First-principles data

[r²SCAN] GaAl4P5 (space group Imm2) (remark: signs depend on the cell's orientation): d15 coefficient = -0.4 pC/N, d24 coefficient = 0.3 pC/N, d31 coefficient = -0.2 pC/N, d32 coefficient = 0.2 pC/N, d33 coefficient = 0.0 pC/N
[r2SCAN+rVV10 shifted to the HSE06 gap] Li2AgScI6 (space group R3): refractive index in the long-wavelength limit = 2.16, high-frequency dielectric constant = 4.67, refractive index at 589 nm = 2.27, zero-frequency electronic birefringence Δn(0) = 0.018, birefringence at 589 nm = 0.022, V-number = 12
[r²SCAN] Ti5Ga2P2 (space group Cmce): Ga-site V_zz = 9.07 ×10²¹ V/m², η_Q(Ga) = 0.32, absolute value of eQV_zz/h at the gallium nucleus = 37.5 MHz, highest pure quadrupole resonance frequency of gallium = 19.1 MHz, P-site V_zz = 3.16 ×10²¹ V/m², η_Q(P) = 0.28
[r2SCAN+D3(BJ)] TePI (space group P3m1): lowest optical phonon frequency at Γ (imaginary shown as negative) = 78.82 cm⁻¹
[r²SCAN] Rb2MnH5 (space group P4/mmm): mean Bader charge on rubidium atoms = 0.81 e, mean Bader charge on manganese atoms = 1.15 e, mean Bader charge on hydrogen atoms = -0.55 e
[r2SCAN+rVV10] BaTeSe3 (space group P21/c): mean Bader charge on barium atoms = 1.46 e, mean Bader charge on tellurium atoms = 0.63 e, mean Bader charge on selenium atoms = -0.70 e
[r2SCAN+U] P2-type NaCoO2: hole effective mass in the ab plane = 3.5 m_0, c-axis hole effective mass = 3.0 m_0
[r²SCAN] LaY2ScSe4 (space group P2/m): imaginary part of the dielectric constant due to interband transitions at 3 eV = 1.3, imaginary part of the dielectric constant due to interband transitions at 5 eV = 6.9
[r2SCAN+D3(BJ)-ATM] Y3Pt4Ge4 (space group C2/m), neutral vacancy on the germanium sublattice (VGe) (3-fold site), 33-atom supercell, referenced to the pure elements (remark: doubtful: it includes the strain energy of another functional's geometry): formation enthalpy = 2.36 eV
[GGA-PBEsol] SnW3Se5Te3 (space group P3m1): DOS within ~0.4 eV of E_F = 0.483 states/eV per atom
[r²SCAN] Rh3AgZn4 (space group P4/mmm): CIE L* = 79, CIELAB a* = -1, b* = 2, CIELAB chroma = 2
[r²SCAN] SrLaRh2N2 (space group P-4m2): CIE L* = 75, CIELAB a* = -5, b* = -1, CIELAB chroma = 6
[HSE] Pb4SnSe5 (space group R-3m): theoretical minimum direct band gap = 0.47 eV
[r²SCAN] Mg6GeSb (space group P4/nmm): volume per atom = 23.6 A^3/atom
[r²SCAN] LaPtAg (space group Cmcm): Ag 4d orbital occupancy per atom = 9.8, DOS-weighted average of E − E_F over occupied Ag 4d states = -4.67 eV
[r²SCAN] CsY(BH4)4 (space group I4_1/a): conduction-band effective mass = 2.10 m_0